r²SCAN gives LaIrGeO [P4/nmm] a unit cell volume of 147.8 Å³ and a number of formula units Z of 2.
HSE06 gives kyawthuite (BiSbO₄) a unit cell volume (Z = 4) of 317.8 Å³.
PBEsol predicts that ZrTa2Ru4Ga [C2/m] has a unit cell volume (16 atoms) of 244.0 Å³.
r2SCAN+rVV10 gives K₅Te₃ (potassium telluride) [I4/m] a unit cell volume (32 atoms) of 1183 Å³.
optB88-vdW predicts that Sr₂PtCoSi₂ (strontium platinum cobalt silicide) [P4̄m2] (remark: doubtful: it relaxed to a cell whose proportions differ from the given one's by over 8%) has a unit cell volume of 136.1 Å³ and a number of formula units Z of 1.
r2SCAN+U predicts that GeWF6 [R-3] has a unit cell volume (hexagonal axes) of 361.2 Å³ and a number of atoms in the cell of 24.
r²SCAN gives MgCu₂GeTe₂Se₂ [Fmm2] a unit cell volume (Z = 4) of 812.7 Å³.
PBEsol predicts that Zr₃PtPdNiAl₃ [P6̄] has a unit cell volume of 151.1 Å³, a number of formula units Z of 1 and a volume per atom of 16.79 Å³.
r2SCAN+rVV10 predicts that intermetallic YbAu₂In₄ [P2₁/m] has a unit cell volume of 314.0 Å³, a number of atoms in the cell of 14 and a volume per atom of 22.43 Å³.
PET-OMat-S (machine-learned potential) predicts that intermetallic YLuAu₆ [Pmm2] has a unit cell volume (Z = 1) of 158.0 Å³.
MACE-MPA-0 (machine-learned potential) predicts that Cd5STe4 [R-3m] has a unit cell volume (hexagonal axes, 30 atoms) of 819.6 Å³.
r2SCAN+SOC predicts that TiNbSb (titanium niobium antimonide) [P4/nmm] has a unit cell volume of 111.9 Å³, a number of formula units Z of 2 and a volume per atom of 18.65 Å³.
r²SCAN gives MgSc3Pd2 [P4/mmm] a unit cell volume (6 atoms) of 117.2 Å³.
PBE predicts that D0a NbNi₃ has a unit cell volume (8 atoms) of 98.96 Å³.
LDA predicts that TlO₄Cl [F4̄3m] has a unit cell volume (24 atoms) of 397.3 Å³ and a volume per atom of 16.55 Å³.
optB88-vdW predicts that ZnAs (zinc arsenide) [Pbca] has a unit cell volume of 321.1 Å³, a number of formula units Z of 8 and a volume per atom of 20.07 Å³.
r²SCAN gives RhIrB₂ (rhodium iridium boride) [P6̄m2] a unit cell volume (Z = 1) of 41.20 Å³.
r²SCAN gives Ba8LaYS10 [P4] a unit cell volume (20 atoms) of 613.4 Å³.
r2SCAN+rVV10 predicts that Sr₂GeWO₆ [R3] has a unit cell volume (hexagonal axes, Z = 3) of 453.9 Å³.
PET-OMat-S (machine-learned potential) gives GeSb2S2Te2 [Imm2] a unit cell volume (Z = 2) of 447.1 Å³ and a volume per atom of 31.93 Å³.
r²SCAN gives KPO₃NH₃ [P2₁/c] a unit cell volume of 430.9 Å³ and a number of formula units Z of 4.
r2SCAN+rVV10 predicts that La2MgIn3 [Fmmm] has a unit cell volume (48 atoms) of 1339 Å³.
LDA gives NbSbSeS [P3m1] a unit cell volume (Z = 1) of 84.40 Å³.
r2SCAN+U gives Rb7Na4LiCe4F24 [P1] a unit cell volume (40 atoms) of 733.6 Å³.